| formula | symmetry | theory | electron–phonon coupling constant λ | share of the total EPC constant due to the three lowest-frequency phonon branches [%] | critical temperature for superconductivity [K] | superconducting Tc from anisotropic theory [K] | phonon-enhanced Sommerfeld coefficient [mJ/(K² mol of formula units)] | sum of the spin-up and spin-down DOS at the Fermi energy [per eV per atom] |
|---|---|---|---|---|---|---|---|---|
| Pt2CuIn | P4/mmm | PBEsol + SOC | 0.15 | 48 | 0.00 | 0.00 | 2.9 | 0.27 |